Task: estimate the DFT (r2SCAN) result for Ag₃Au₁₂Zn [No. 123].
Answer: Drude plasma energy ħΩ_p 7.47 eV, root mean square (RMS) electron velocity on the Fermi surface 11.6 ×10⁵ m/s, λ × ρ0 10.5 ×10⁻¹⁶ Ω m², minimum unscreened plasma frequency 7.44 eV, ωp,max 7.48 eV and ρλ product along the best axis 10.4 ×10⁻¹⁶ Ω m²

Q: What does DFT (r2SCAN) give for TaAl [No. 63]?
A: The Drude plasma energy ħΩ_p is 4.85 eV, the root mean square (RMS) electron velocity on the Fermi surface is 5.59 ×10⁵ m/s, the λ × ρ0 is 13.3 ×10⁻¹⁶ Ω m², the minimum unscreened plasma frequency is 4.45 eV, the ωp,max is 5.56 eV and the ρλ product along the best axis is 10.4 ×10⁻¹⁶ Ω m².

Task: estimate the DFT (r2SCAN) result for VPd3Pt2 [Cmmm].
Answer: Drude plasma energy ħΩ_p 4.55 eV, root mean square (RMS) electron velocity on the Fermi surface 3.45 ×10⁵ m/s, λ × ρ0 9.39 ×10⁻¹⁶ Ω m², minimum unscreened plasma frequency 3.62 eV, ωp,max 5.22 eV and ρλ product along the best axis 7.20 ×10⁻¹⁶ Ω m²

Q: What does DFT (r2SCAN) give for Ti₃VGa₂N₂ [No. 156]?
A: The Drude plasma energy ħΩ_p is 2.57 eV, the root mean square (RMS) electron velocity on the Fermi surface is 2.88 ×10⁵ m/s, the λ × ρ0 is 23.3 ×10⁻¹⁶ Ω m², the minimum unscreened plasma frequency is 1.42 eV, the ωp,max is 2.98 eV and the ρλ product along the best axis is 18.2 ×10⁻¹⁶ Ω m².

Q: What does DFT (r2SCAN) give for Gd2ThP3 [Immm]?
A: The Drude plasma energy ħΩ_p is 3.66 eV, the root mean square (RMS) electron velocity on the Fermi surface is 6.76 ×10⁵ m/s, the λ × ρ0 is 25.5 ×10⁻¹⁶ Ω m², the minimum unscreened plasma frequency is 3.18 eV, the ωp,max is 3.95 eV and the ρλ product along the best axis is 22.2 ×10⁻¹⁶ Ω m².

Q: What does DFT (r2SCAN) give for La₃Ir₂Cu₂Si₄ [No. 71]?
A: The Drude plasma energy ħΩ_p is 3.22 eV, the root mean square (RMS) electron velocity on the Fermi surface is 3.75 ×10⁵ m/s, the λ × ρ0 is 19.1 ×10⁻¹⁶ Ω m², the minimum unscreened plasma frequency is 3.07 eV, the ωp,max is 3.40 eV and the ρλ product along the best axis is 18.4 ×10⁻¹⁶ Ω m².

Q: What does DFT (r2SCAN) give for Sr3AgSn3 [C2/m]?
A: The Drude plasma energy ħΩ_p is 2.26 eV, the root mean square (RMS) electron velocity on the Fermi surface is 4.87 ×10⁵ m/s, the λ × ρ0 is 49.2 ×10⁻¹⁶ Ω m², the minimum unscreened plasma frequency is 1.22 eV, the ωp,max is 3.11 eV and the ρλ product along the best axis is 28.6 ×10⁻¹⁶ Ω m².

Q: What does DFT (r2SCAN) give for BaPtInSn₂ [No. 44]?
A: The Drude plasma energy ħΩ_p is 3.96 eV, the root mean square (RMS) electron velocity on the Fermi surface is 6.14 ×10⁵ m/s, the λ × ρ0 is 21.1 ×10⁻¹⁶ Ω m², the minimum unscreened plasma frequency is 3.61 eV, the ωp,max is 4.34 eV and the ρλ product along the best axis is 18.4 ×10⁻¹⁶ Ω m².

Task: estimate the DFT (r2SCAN) result for Nb₂Se [No. 12].
Answer: Drude plasma energy ħΩ_p 2.44 eV, root mean square (RMS) electron velocity on the Fermi surface 2.88 ×10⁵ m/s, λ × ρ0 26.2 ×10⁻¹⁶ Ω m², minimum unscreened plasma frequency 2.14 eV, ωp,max 2.74 eV and ρλ product along the best axis 21.9 ×10⁻¹⁶ Ω m²

Q: What does DFT (r2SCAN) give for Y₈GaAs₃Se₄ [No. 166]?
A: The Drude plasma energy ħΩ_p is 3.43 eV, the root mean square (RMS) electron velocity on the Fermi surface is 6.72 ×10⁵ m/s, the λ × ρ0 is 28.1 ×10⁻¹⁶ Ω m², the minimum unscreened plasma frequency is 3.36 eV, the ωp,max is 3.47 eV and the ρλ product along the best axis is 27.6 ×10⁻¹⁶ Ω m².

Task: estimate the DFT (r2SCAN) result for Sr₃Ni₂As₄ [No. 12].
Answer: Drude plasma energy ħΩ_p 1.94 eV, root mean square (RMS) electron velocity on the Fermi surface 2.72 ×10⁵ m/s, λ × ρ0 40.7 ×10⁻¹⁶ Ω m², minimum unscreened plasma frequency 1.22 eV, ωp,max 2.46 eV and ρλ product along the best axis 29.2 ×10⁻¹⁶ Ω m²

Task: estimate the r²SCAN+rVV10 result for Cu₂VSe₄ [No. 111].
Answer: Drude plasma energy ħΩ_p 2.17 eV, root mean square (RMS) electron velocity on the Fermi surface 2.29 ×10⁵ m/s, λ × ρ0 27.0 ×10⁻¹⁶ Ω m², minimum unscreened plasma frequency 1.91 eV, ωp,max 2.29 eV and ρλ product along the best axis 26.7 ×10⁻¹⁶ Ω m²

Q: What does DFT (r2SCAN) give for Ca₃NiGe₃ [No. 12]?
A: The Drude plasma energy ħΩ_p is 2.90 eV, the root mean square (RMS) electron velocity on the Fermi surface is 4.44 ×10⁵ m/s, the λ × ρ0 is 27.6 ×10⁻¹⁶ Ω m², the minimum unscreened plasma frequency is 2.08 eV, the ωp,max is 3.92 eV and the ρλ product along the best axis is 15.8 ×10⁻¹⁶ Ω m².

Q: What does r²SCAN+rVV10 give for La₈As₃P₄ [No. 12]?
A: The Drude plasma energy ħΩ_p is 2.32 eV, the root mean square (RMS) electron velocity on the Fermi surface is 3.95 ×10⁵ m/s, the λ × ρ0 is 39.5 ×10⁻¹⁶ Ω m², the minimum unscreened plasma frequency is 2.28 eV, the ωp,max is 2.36 eV and the ρλ product along the best axis is 38.2 ×10⁻¹⁶ Ω m².

Q: What does DFT (r2SCAN) give for La₂Pd₄AuP₃ [No. 115]?
A: The Drude plasma energy ħΩ_p is 3.57 eV, the root mean square (RMS) electron velocity on the Fermi surface is 4.28 ×10⁵ m/s, the λ × ρ0 is 18.3 ×10⁻¹⁶ Ω m², the minimum unscreened plasma frequency is 2.37 eV, the ωp,max is 4.04 eV and the ρλ product along the best axis is 15.1 ×10⁻¹⁶ Ω m².

Task: estimate the DFT (r2SCAN) result for BaAg₂AuZn [No. 44].
Answer: Drude plasma energy ħΩ_p 4.80 eV, root mean square (RMS) electron velocity on the Fermi surface 6.44 ×10⁵ m/s, λ × ρ0 15.6 ×10⁻¹⁶ Ω m², minimum unscreened plasma frequency 4.43 eV, ωp,max 5.10 eV and ρλ product along the best axis 14.3 ×10⁻¹⁶ Ω m²

Task: estimate the DFT (r2SCAN) result for BaYAuSi3 [Fmmm].
Answer: Drude plasma energy ħΩ_p 2.87 eV, root mean square (RMS) electron velocity on the Fermi surface 4.26 ×10⁵ m/s, λ × ρ0 26.3 ×10⁻¹⁶ Ω m², minimum unscreened plasma frequency 2.56 eV, ωp,max 3.05 eV and ρλ product along the best axis 23.7 ×10⁻¹⁶ Ω m²

Task: estimate the DFT (r2SCAN) result for VCr₅Ir₆ [No. 71].
Answer: Drude plasma energy ħΩ_p 3.68 eV, root mean square (RMS) electron velocity on the Fermi surface 2.79 ×10⁵ m/s, λ × ρ0 11.3 ×10⁻¹⁶ Ω m², minimum unscreened plasma frequency 3.10 eV, ωp,max 4.46 eV and ρλ product along the best axis 7.80 ×10⁻¹⁶ Ω m²

Q: What does DFT (r2SCAN) give for ScZr₅C₆ [No. 12]?
A: The Drude plasma energy ħΩ_p is 4.34 eV, the root mean square (RMS) electron velocity on the Fermi surface is 6.34 ×10⁵ m/s, the λ × ρ0 is 17.5 ×10⁻¹⁶ Ω m², the minimum unscreened plasma frequency is 4.25 eV, the ωp,max is 4.42 eV and the ρλ product along the best axis is 16.8 ×10⁻¹⁶ Ω m².

Q: What does DFT (r2SCAN) give for LaPt₄Sn₁₂ [No. 204]?
A: The Drude plasma energy ħΩ_p is 3.29 eV, the root mean square (RMS) electron velocity on the Fermi surface is 4.58 ×10⁵ m/s and the λ × ρ0 is 23.0 ×10⁻¹⁶ Ω m².

Q: What does r²SCAN+rVV10 give for CaZnSb₂ [No. 62]?
A: The Drude plasma energy ħΩ_p is 1.17 eV, the root mean square (RMS) electron velocity on the Fermi surface is 4.33 ×10⁵ m/s, the λ × ρ0 is 179 ×10⁻¹⁶ Ω m², the minimum unscreened plasma frequency is 0.73 eV, the ωp,max is 1.53 eV and the ρλ product along the best axis is 119 ×10⁻¹⁶ Ω m².

Q: What does DFT (r2SCAN) give for Sc₃MgN [No. 12]?
A: The Drude plasma energy ħΩ_p is 2.56 eV, the λ × ρ0 is 20.2 ×10⁻¹⁶ Ω m², the minimum unscreened plasma frequency is 1.25 eV, the ωp,max is 3.45 eV and the ρλ product along the best axis is 12.2 ×10⁻¹⁶ Ω m².

Q: What does DFT (r2SCAN) give for Ca₂ScAg₃ [No. 123]?
A: The Drude plasma energy ħΩ_p is 4.79 eV, the root mean square (RMS) electron velocity on the Fermi surface is 5.45 ×10⁵ m/s, the λ × ρ0 is 12.5 ×10⁻¹⁶ Ω m², the minimum unscreened plasma frequency is 3.87 eV, the ωp,max is 5.19 eV and the ρλ product along the best axis is 11.2 ×10⁻¹⁶ Ω m².

Task: estimate the DFT (r2SCAN) result for SrCu₄Ga₆ [No. 187].
Answer: Drude plasma energy ħΩ_p 4.99 eV, root mean square (RMS) electron velocity on the Fermi surface 7.61 ×10⁵ m/s, λ × ρ0 16.6 ×10⁻¹⁶ Ω m², minimum unscreened plasma frequency 4.48 eV, ωp,max 5.89 eV and ρλ product along the best axis 12.9 ×10⁻¹⁶ Ω m²